According to revTPSS, InSn (Pm-3m) has a unit-cell volume of 51.91 Å³ and a number of atoms in the cell of 2.

According to HSEsol, Na2LiGaP2 (P-4m2) has a unit-cell volume of 108.5 Å³ and a number of atoms in the cell of 6.

According to HSE06, Na4TlI5 (Immm) has a unit-cell volume (20 atoms) of 732.3 Å³.

According to r2SCAN+rVV10, NiC (P-3m1) has a unit-cell volume of 301.1 Å³ and a number of atoms in the cell of 32.

At the MACE-MPA-0+D3(BJ) (machine-learned potential) level, CdInAlO4 (R3m) shows a unit-cell volume (hexagonal axes) of 261.1 Å³, a number of formula units Z of 3 and a volume per atom of 12.43 Å³.

According to r²SCAN, YZr3N4 (Pm-3m) has a unit-cell volume of 100.7 Å³, a number of atoms in the cell of 8 and a volume per atom of 12.59 Å³.

At the PET-OMAD-S (machine-learned potential) level, Cu3AgSi2S2Se4 (P1) shows a unit-cell volume (Z = 1) of 238.4 Å³.

According to MACE-MPA-0 (machine-learned potential), Sc4Au6CuAg (I4mm) has a unit-cell volume (Z = 2) of 443.0 Å³ and a volume per atom of 18.46 Å³.